First-principles data

crystal; symmetry; method; remark; result
InAl2Co6Hf3; Immm; HSE; doubtful; volume of the conventional unit cell (24 atoms) 366.2 Å³
Al4B4N7P; Pmm2; rev-vdW-DF2; -; conventional cell volume (Z = 1) 195.9 Å³
Ta2WMoS8; Pmm2; r²SCAN+D3(BJ); -; "unit-cell volume 224.4 Å³; number of formula units Z 1"
Sb3Te4; P63/m; MACE-MPA-0 (machine-learned potential); -; unit cell volume (14 atoms) 485.3 Å³
NiCo3Fe4; Im-3m; EAM (force field); -; "unit cell volume 182.6 Å³; number of formula units Z 2"
Al2In2As3Sb; Amm2; PET-OMAD-S (machine-learned potential); -; "unit cell volume 430.9 Å³; number of formula units Z 2"
MgCd4SeTe4; R3m; GGA-PBEsol; -; "volume of the unit cell (hexagonal axes) 982.3 Å³; number of atoms in the cell 30"
In5Lu4Rb; P4/mmm; GGA-PBE; -; "unit-cell volume 281.6 Å³; number of formula units Z 1"
TaVO5; Pmn21; PET-OMAD-S (machine-learned potential); -; "unit cell volume (Z = 2) 180.3 Å³; volume per atom 12.88 Å³"
TiZr2HfN4; Pmm2; GGA-PBEsol; -; "conventional cell volume 89.10 Å³; number of formula units Z 1"
InAlGaH9; P3m1; GGA-PBE; -; volume of the conventional unit cell (Z = 1) 141.1 Å³
Nb2Se8I; I422; GGA-PBEsol; -; unit cell volume (Z = 4) 1135 Å³
Ta5ZrB6; C2/m; r²SCAN; -; "unit cell volume 298.5 Å³; number of formula units Z 2; volume per atom 12.44 Å³"
Pt2Cu5Ni; I4/mmm; r²SCAN+SOC; -; cell volume (16 atoms) 197.5 Å³
BaCaF2; C2/m; GGA-PBEsol; -; "unit cell volume 204.3 Å³; number of formula units Z 2"
MoWN3F3; Cm; GGA-PBEsol; -; unit cell volume (16 atoms) 243.5 Å³
TaWMo2S8; P3m1; HSE06+D3(BJ); -; "unit cell volume 204.6 Å³; number of atoms in the cell 12"
KCsS; P4/nmm; r²SCAN; -; "volume of the conventional unit cell 217.4 Å³; number of formula units Z 2"
Cu2ZrSi; P63/mmc; OFR2; -; cell volume (8 atoms) 115.3 Å³
InWBa2O6; Fm-3m; r²SCAN; -; conventional cell volume (Z = 4) 566.8 Å³
KAlS2; Pna21; HSEsol; -; volume of the unit cell (16 atoms) 397.8 Å³
Ge4SiC3; Pmm2; r²SCAN; -; volume of the conventional unit cell (8 atoms) 115.5 Å³
AlYO3; R32; SevenNet-0 (machine-learned potential); -; unit-cell volume (hexagonal axes, 30 atoms) 351.0 Å³
Al6SiGe; P-6m2; MACE-MPA-0 (machine-learned potential); -; "volume of the conventional unit cell 130.0 Å³; number of formula units Z 1"